Calculated properties

NbO(PO4) (niobium oxide phosphate) (space group Imm2); r²SCAN, harmonic; upper bound over lower bound of the lowest forbidden phonon frequency range (DFT-r2SCAN, 1 if there is none): 1.05; r2SCAN zero-point vibrational energy: 91.1 meV per atom; vibrational entropy S_vib at 298 K (r2SCAN): 109.9 J/(mol K)
intermetallic Fe4NiAl8 (space group I4/mmm); PBEsol, harmonic, at constant volume; vibrational heat capacity at 298 K from PBEsol harmonic phonon calculations: 276 J/(mol K)
intermetallic MgAgBi (space group F-43m); DFT (PBEsol); frequency of the lowest Γ-point optical mode (negative values denote imaginary frequencies): 118.0 cm-1; mean linear expansion coefficient α at room temperature: 16.83 ppm/K; mean Gruneisen parameter ⟨γ⟩ (300 K): 1.807; CP(T = 300 K): 75.12 J/(mol K); S(298.15 K): 131.04 J/(mol K)
Ta2Co3NiH (space group Cm), element: H; a learned potential, harmonic, on a structure that the potential relaxed and DFT didn't; edge ratio ν_high/ν_low of the lowest-lying vibrational band gap predicted by an ML potential (1 for a gapless spectrum): 1.03; ZPE (MLIP): 61.5 meV per atom; harmonic lattice entropy at 298 K from ML force field phonons: 200.2 J/(mol K); hydrogen phonon band centre from a machine-learned interatomic potential: 1248 cm-1; single-axis rms vibrational amplitude of hydrogen at 298 K with a machine learning interatomic potential: 0.142 Å